First-principles data

formula & symmetry & case & theory & remark & result \\
\hline
Heusler ScPd$_{2}$Ga & - & - & DFT-r2SCAN & - & average Bader charge of Sc 1.64 e; average Bader charge of Pd -0.92 e; average Bader charge of Ga 0.20 e \\
cubic PtZnSn & F$\bar{4}$3m, no. 216 & - & DFT-r2SCAN & - & Fermi-level density of states g(E$_{F}$) in the presence of SOC 0.37 per eV per atom \\
trigonal K$_{2}$LaC$_{6}$S$_{2}$ & P$\bar{3}$m1, no. 164 & spin-orbit: if heavy & DFT-r2SCAN & - & r2SCAN resistivity of a square wire of width 8 nm at room temperature, including any spin-orbit correction 20.7 μΩ-cm \\
β-Ga2O3 & C2/m & N on O's site & DFT-r2SCAN & - & metastable (+4/+3) level relative to the valence band maximum 0.09 eV; metastable (+3/+2) level relative to the valence band maximum -0.08 eV \\
monoclinic Al(OH)$_{2}$Br·2H$_{2}$O & C2/c, no. 15 & holes & r2SCAN with spin–orbit coupling & The holes are so heavy that they may hop rather than move in bands, which the calculation assumes & thermoelectric power at 600 K and a carrier density of 1e+18 cm⁻³ 828 μV/K; thermoelectric power at 600 K and a carrier density of 1e+19 cm⁻³ 630 μV/K; thermoelectric power at 600 K and a carrier density of 1e+20 cm⁻³ 432 μV/K; thermoelectric power at 600 K and a carrier density of 1e+21 cm⁻³ 235 μV/K \\
orthorhombic La$_{2}$Pt$_{3}$Zn$_{2}$ & Cmcm, no. 63 & - & DFT-r2SCAN & - & avg. Bader vol. (La) 20.8 Å^3; avg. Bader vol. (Pt) 25.7 Å^3; avg. Bader vol. (Zn) 14.1 Å^3 \\
Ga$_{0.6875}$In$_{0.3125}$As/AlP$_{0.3125}$As$_{0.6875}$ heterojunction (substrate: GaAs$_{0.75}$Sb$_{0.25}$(001)) & - & - & HSE06 with spin–orbit coupling & - & CBO (AlP0.3125As0.6875 relative to Ga0.6875In0.3125As) 0.351 eV; VBO (Ga0.6875In0.3125As relative to AlP0.3125As0.6875) 0.580 eV; calculated energy gap of Ga0.6875In0.3125As 0.808 eV; calculated energy gap of AlP0.3125As0.6875 1.740 eV \\
tetragonal SrAg$_{2}$Sb$_{2}$ & P4/nmm, no. 129 & - & r2SCAN+rVV10 & - & cell volume per atom 25.7 Å^3/atom \\
tetragonal VRu$_{2}$Pd & P4/mmm, no. 123 & - & DFT-r2SCAN & - & imaginary part of the dielectric constant due to interband transitions at 0.5 eV 74; imaginary part of the dielectric constant due to interband transitions at 0.75 eV 74; imaginary part of the dielectric constant due to interband transitions at 1 eV 75; imaginary part of the dielectric constant due to interband transitions at 1.25 eV 62; imaginary part of the dielectric constant due to interband transitions at 1.5 eV 62; imaginary part of the dielectric constant due to interband transitions at 2 eV 52 \\
tetragonal Ca(BH$_{4}$)$_{2}$ & P4$_{2}$/m, no. 84 & - & DFT-r2SCAN & - & vibrational frequency with the highest IR intensity 2440 1/cm; IR intensity of the most intense mode 980 km/mol; total IR intensity 3879 km/mol; highest polar LO phonon frequency 2477 1/cm \\
rhombohedral PtOsP$_{8}$F$_{24}$ & R3m, no. 160 & - & HSE06+D3 & - & magnetization M 0.00 Bohr magnetons per atom \\
CuNiMnSe3 & P21/m & - & r2SCAN with spin–orbit coupling & - & local orbital moment on Cu with [1 0 0.72] as the spin quantisation axis 0.004 Bohr magnetons; local orbital moment on Ni with [1 0 0.72] as the spin quantisation axis 0.065 Bohr magnetons; local orbital moment on Cu with [1 0 −0.69] as the spin quantisation axis 0.003 Bohr magnetons; local orbital moment on Ni with [1 0 −0.69] as the spin quantisation axis 0.055 Bohr magnetons \\
tetragonal TiW$_{7}$ & P4/mmm, no. 123 & - & DFT-r2SCAN & - & Drude plasma frequency in the a direction 6.0 eV; ħω_p,c 6.2 eV \\
triclinic MnAs$_{4}$O$_{7}$ & P1, no. 1 & neutral vacant oxygen site, O-rich chemical potentials & r2SCAN+U & - & E$_{form}$ 3.16 eV \\
Li2Zn4O5 & I-4 & - & DFT-r2SCAN & - & Fröhlich coupling constant for electrons 1.20; Fröhlich polaron binding energy for electrons 83.2 meV; phonon-renormalised electron mass (Fröhlich polaron) 0.395 m_0; Fröhlich hole–LO-phonon coupling constant α 2.92; large hole polaron binding energy 206.8 meV; hole large-polaron effective mass 4.040 m_0 \\
amorphous Be2Ta2O7 on GaN & - & - & r2SCAN with hybrid band edges & a learned potential made the glass & ΔE$_{v}$ (barrier for holes) 1.48 eV \\
monoclinic Pb$_{6}$S$_{5}$ & C2/m, no. 12 & +2% biaxial strain parallel to (001), zero out-of-plane strain & WC & - & electronic density of states near the Fermi level (within about 0.4 eV) 0.192 states/eV per atom \\
monoclinic CsWBr$_{6}$ & C2/c, no. 15 & - & r2SCAN+U+rVV10 shifted to the HSE06 gap & - & n (λ = 589 nm, E at 4° to a) 2.08; n (E ∥ b, λ = 589 nm) 2.22; refractive index approximately perpendicular to (001) at a wavelength of 589 nm 2.54 \\
tetragonal Ba$_{2}$Se$_{3}$ & I4$_{1}$md, no. 109 & - & r2SCAN+rVV10 shifted to the HSE06 gap & - & calculated absorption onset relative to the band gap 0.01 eV; absorption threshold for vertical transitions at α = 10 μm⁻¹ 4.21 eV; direct-transition absorption coefficient α(589 nm) 4.0 per μm; photovoltaic efficiency limit of a 0.5 μm film from direct optical transitions 28.3 % \\
monoclinic C$_{7}$H$_{7}$CuNO$_{6}$ & C2/c, no. 15 & - & r2SCAN+rVV10 & - & opposite-spin valence band edge below the VBM 0.27 eV; opposite-spin conduction band edge above the CBM 1.08 eV \\
orthorhombic Ba$_{2}$PmInS$_{5}$ & Cmc2$_{1}$, no. 36 & - & r2SCAN+rVV10 & 4f levels left out & hull distance 8 meV/atom; density 4.74 g/cm³ \\
PdCuAl2 & P4/mmm & - & DFT-r2SCAN & - & N(E$_{F}$) 0.20 per eV per atom \\
rhombohedral Zn$_{3}$In$_{2}$O$_{6}$ & R3m, no. 160 & ε$_{biax}$ = +1.5% in the (0001) plane & DFT-r2SCAN & - & E(ε) − E(0) 5.129 meV/atom; average in-plane stress (σ$_{xx}$ + σ$_{yy}$)/2 (tensile > 0) 4.179 GPa \\
monoclinic Y$_{5}$Si$_{2}$ & C2/m, no. 12 & - & DFT-r2SCAN & - & formation energy per atom -0.55 eV/atom \\